Simulation summary

We ran PBEsol+DMFT on RuCo2Ni (Cm) and found that its Sommerfeld coefficient is 34.792 mJ/(mol K²).